{"compound": "P63/mmc BN(0001) on Fm-3m Cu(111)", "method": "r²SCAN+rVV10", "remark": "this method missed its lab check", "cross-plane DC dielectric constant of the film": 3.26}
{"compound": "BeGeO4Pb", "space_group": "Cm", "method": "r2SCAN", "enthalpy of formation [eV/atom]": -2.01}
{"compound": "ZnMoO4 (zinc molybdate)", "space_group": "C2/m", "method": "HSE06", "calculated smallest direct band-gap energy Eg,dir [eV]": 5.03, "calculated Eg^SOC [eV]": 4.92, "experiment": "ZnMoO4 (wolframite, P2/c): band gap 3.22 eV"}
{"compound": "ordered Mg0.75Hg0.25O", "space_group": "Pmn2_1", "method": "HSE06", "calculated electronic band gap [eV]": 2.57}
{"compound": "monoclinic Co2Al9(001) with a cubic Pd3Sn(100) overlayer", "method": "r²SCAN+rVV10", "work of separation [J/m^2]": 5.20, "closest atomic contact across the interface [Å]": 2.49, "contact potential difference (CPD) [eV]": 0.85}
{"compound": "ordered CuIn0.5Ga0.5SeTe", "space_group": "C2", "system": "-1.5% biaxial strain in the (001) plane", "method": "r2SCAN", "E_strained − E_unstrained [meV/atom]": 3.929, "half-trace of the in-plane stress tensor (compression negative) [GPa]": -1.633}
{"compound": "BaTi6O13", "space_group": "P-1", "method": "r2SCAN", "calculated smallest direct band-gap energy Eg,dir [eV]": 3.16}
{"compound": "BaO3Zn2", "space_group": "Pna2_1", "method": "HSE06", "calculated smallest direct band-gap energy Eg,dir [eV]": 3.57}
{"compound": "La2MnNi9", "space_group": "P4/mmm", "method": "r2SCAN", "magnetic moment on the lanthanum atom [μ_B]": -0.04, "magnetic moment on the manganese atom [μ_B]": 3.69}
{"compound": "CuMgO2", "space_group": "P21/m", "method": "HSE06", "electronic dielectric constant": 4.03, "refractive index (RI)": 2.01, "Δn": 0.308, "reflectance in the transparent region below the gap": 0.112, "electronic polarizability [Å³ per formula unit]": 4.75}
{"compound": "CdNa2STe", "space_group": "P3m1", "method": "SOGGA", "Debye temperature (elastic) [K]": 213.4}
{"compound": "AgI4Tl", "space_group": "I-4", "system": "at 3 GPa", "method": "WC", "volume [A^3/atom]": 33.5}